DFT results

La2YNi [Pnma] / r2SCAN meta-GGA / site-projected magnetic moment of Y: 0.03 μB
Zr4CoCu [Cmmm] / DFT (PBEsol) / E_f: -0.2 eV per atom
Sn4Ga2Mn6Y [P6/mmm] / r2SCAN meta-GGA / DOS(E_F) (with SOC): 0.44 per eV per atom
Ac2N2Se [C2/c] / r2SCAN meta-GGA / conduction-band effective mass at 3° from the c axis: 0.32 m0 / b-axis electron effective mass: 0.48 m0 / electron effective mass m* along a direction tilted 3° from the reciprocal axis a*: 0.54 m0